* Br8 Hf1 Th1 [I-4m2], on the lattice of HfThCl8: HSE06 lowest optical phonon at the zone centre (negative if imaginary) -48.99 cm⁻¹
* Au2 Nb1 [P6/mmm], at 8 GPa: PET-OMAD-S (machine-learned potential) lowest optical phonon at the zone centre (negative if imaginary) 46.12 cm⁻¹
* Pt1 Ta1 [Cmcm], +3% biaxial strain in the (010) plane: PET-OMAD-S (machine-learned potential) lowest optical phonon at the zone centre (negative if imaginary) 72.35 cm⁻¹
* Hf2 Pt1 S5 Se1 [P3m1], +2% uniaxial strain along [1-100], other dimensions held: PET-MAD-S 1.6+D3(BJ) (machine-learned potential) lowest optical phonon at the zone centre (negative if imaginary) 20.01 cm⁻¹